DFT results

According to r2SCAN meta-GGA, Y3Cu2In4 (#12) has a reflectance (450 nm) of 44 %, a reflectance (550 nm) of 46 %, a reflectance (633 nm) of 50 % and a reflectance (650 nm) of 52 %.
According to r2SCAN meta-GGA, Ni6Zn2B (#225) has a reflectance (450 nm) of 49 %, a reflectance (550 nm) of 60 %, a reflectance (633 nm) of 65 % and a reflectance (650 nm) of 66 %.
According to r2SCAN meta-GGA, La2Sc2Pt2O (I4/mmm) has a reflectance (450 nm) of 36 %, a reflectance (550 nm) of 54 %, a reflectance (633 nm) of 51 % and a reflectance (650 nm) of 50 %.
At the r2SCAN meta-GGA level, Sr2CuTe2F2 (#115) shows a reflectance (450 nm) of 13 %, a reflectance (550 nm) of 13 %, a reflectance (633 nm) of 8 % and a reflectance (650 nm) of 7 %.
According to r2SCAN meta-GGA, ZrV2B6 (P6/mmm) has a reflectance (450 nm) of 45 %, a reflectance (550 nm) of 48 %, a reflectance (633 nm) of 52 % and a reflectance (650 nm) of 53 %.
At the r2SCAN meta-GGA level, Sr2Pd4In5 (#69) shows a reflectance (450 nm) of 47 %, a reflectance (550 nm) of 57 %, a reflectance (633 nm) of 61 % and a reflectance (650 nm) of 62 %.
According to r2SCAN meta-GGA, LaMg5In7 (#44) has a reflectance (450 nm) of 75 %, a reflectance (550 nm) of 75 %, a reflectance (633 nm) of 74 % and a reflectance (650 nm) of 74 %.
At the r2SCAN meta-GGA level, Zr3ZnC (Cmmm) shows a reflectance (450 nm) of 45 %, a reflectance (550 nm) of 49 %, a reflectance (633 nm) of 53 % and a reflectance (650 nm) of 53 %.
At the r2SCAN meta-GGA level, Mg4Au2Ga3 (#2) shows a reflectance (450 nm) of 73 %, a reflectance (550 nm) of 73 %, a reflectance (633 nm) of 72 % and a reflectance (650 nm) of 72 %.
At the r2SCAN meta-GGA level, SrLa3Al2 (Pmc21) shows a reflectance (450 nm) of 58 %, a reflectance (550 nm) of 59 %, a reflectance (633 nm) of 58 % and a reflectance (650 nm) of 58 %.
At the r2SCAN meta-GGA level, HfAu5 (#12) shows a reflectance (450 nm) of 45 %, a reflectance (550 nm) of 47 %, a reflectance (633 nm) of 51 % and a reflectance (650 nm) of 52 %.
According to r2SCAN meta-GGA, LaMgCu2Si2 (P-3m1) has a reflectance (450 nm) of 46 %, a reflectance (550 nm) of 45 %, a reflectance (633 nm) of 45 % and a reflectance (650 nm) of 46 %.
According to r2SCAN meta-GGA, Fe2AlB2 MAB phase has a reflectance (450 nm) of 45 %, a reflectance (550 nm) of 45 %, a reflectance (633 nm) of 45 % and a reflectance (650 nm) of 46 %.
At the r2SCAN meta-GGA level, La3Al2Si4 (#12) shows a reflectance (450 nm) of 49 %, a reflectance (550 nm) of 52 %, a reflectance (633 nm) of 54 % and a reflectance (650 nm) of 54 %.
According to r2SCAN meta-GGA, Nb4Rh (#69) has a reflectance (450 nm) of 55 %, a reflectance (550 nm) of 59 %, a reflectance (633 nm) of 65 % and a reflectance (650 nm) of 67 %.
At the r2SCAN+rVV10 level, Cu2InSnSe4 (#121) shows a reflectance (450 nm) of 26 %, a reflectance (550 nm) of 29 %, a reflectance (633 nm) of 25 % and a reflectance (650 nm) of 23 %.
According to r2SCAN meta-GGA, CaScHf2N4 (#74) has a reflectance (450 nm) of 20 %, a reflectance (550 nm) of 9 %, a reflectance (633 nm) of 2 % and a reflectance (650 nm) of 3 %.
According to r2SCAN meta-GGA, NbRhAuZn (#99) has a reflectance (450 nm) of 49 %, a reflectance (550 nm) of 59 %, a reflectance (633 nm) of 62 % and a reflectance (650 nm) of 62 %.
According to r2SCAN meta-GGA, LaFe2Si (#166) has a reflectance (450 nm) of 52 %, a reflectance (550 nm) of 56 %, a reflectance (633 nm) of 56 % and a reflectance (650 nm) of 57 %.
According to r2SCAN meta-GGA, ErAu3 (#59) has a reflectance (450 nm) of 48 %, a reflectance (550 nm) of 61 %, a reflectance (633 nm) of 65 % and a reflectance (650 nm) of 65 %.
According to r2SCAN meta-GGA, MgNi4P3 (#123) has a reflectance (450 nm) of 43 %, a reflectance (550 nm) of 35 %, a reflectance (633 nm) of 45 % and a reflectance (650 nm) of 46 %.
At the r2SCAN meta-GGA level, pyrite-type OsSe2 shows a reflectance (450 nm) of 46 %, a reflectance (550 nm) of 47 %, a reflectance (633 nm) of 45 % and a reflectance (650 nm) of 45 %.
At the r2SCAN+rVV10 level, Sr2Pt2Bi3 (C2/m) shows a reflectance (450 nm) of 46 %, a reflectance (550 nm) of 55 %, a reflectance (633 nm) of 56 % and a reflectance (650 nm) of 56 %.
According to r2SCAN meta-GGA, Li3Zn2Sn4 (#194) has a reflectance (450 nm) of 52 %, a reflectance (550 nm) of 52 %, a reflectance (633 nm) of 44 % and a reflectance (650 nm) of 43 %.
According to r2SCAN meta-GGA, La4AgGaO (#63) has a reflectance (450 nm) of 52 %, a reflectance (550 nm) of 50 %, a reflectance (633 nm) of 53 % and a reflectance (650 nm) of 54 %.
At the r2SCAN meta-GGA level, Ti4As3 (I-43d) shows a reflectance (450 nm) of 42 %, a reflectance (550 nm) of 42 %, a reflectance (633 nm) of 52 % and a reflectance (650 nm) of 54 %.
According to r2SCAN meta-GGA, Y2PtS (#166) has a reflectance (450 nm) of 29 %, a reflectance (550 nm) of 26 %, a reflectance (633 nm) of 36 % and a reflectance (650 nm) of 37 %.
At the r2SCAN meta-GGA level, LaPd4In2Al (#166) shows a reflectance (450 nm) of 38 %, a reflectance (550 nm) of 51 %, a reflectance (633 nm) of 69 % and a reflectance (650 nm) of 71 %.
According to r2SCAN meta-GGA, Mg3Ir3Si8 (#216) has a reflectance (450 nm) of 39 %, a reflectance (550 nm) of 43 %, a reflectance (633 nm) of 50 % and a reflectance (650 nm) of 50 %.
At the r2SCAN meta-GGA level, YIrGe (#189) shows a reflectance (450 nm) of 40 %, a reflectance (550 nm) of 38 %, a reflectance (633 nm) of 47 % and a reflectance (650 nm) of 49 %.
At the r2SCAN meta-GGA level, Mg5Sn2Si2 (#64) shows a reflectance (450 nm) of 65 %, a reflectance (550 nm) of 62 %, a reflectance (633 nm) of 62 % and a reflectance (650 nm) of 63 %.
According to r2SCAN meta-GGA, VSn4 (Im-3m) has a reflectance (450 nm) of 59 %, a reflectance (550 nm) of 53 %, a reflectance (633 nm) of 62 % and a reflectance (650 nm) of 64 %.